Computed values

BAs in Fmm2 | GFN1-xTB (tight binding) | conventional cell volume (8 atoms): 140.7 Å³
Ca2Pb in Fm-3m | PET-OMat-S (machine-learned potential) | volume of the unit cell: 445.7 Å³ | number of atoms in the cell: 12
rutile SnO2 | PBE | unit cell volume (Z = 2): 74.93 Å³ | volume per atom: 12.49 Å³
CsCaP in P4/nmm | PBEsol | unit cell volume: 200.5 Å³ | number of formula units Z: 2